At the r2SCAN level, Cu2BeGeS4 (I-42m) (at 300 K) shows an intragranular κ_lat along the a axis (grain size 100 nm) of 4.6 W/m·K, an intragrain lattice thermal conductivity along b for a grain size of 100 nm of 4.6 W/m·K and a lattice contribution to the thermal conductivity along c within one grain of size 100 nm of 3.2 W/m·K.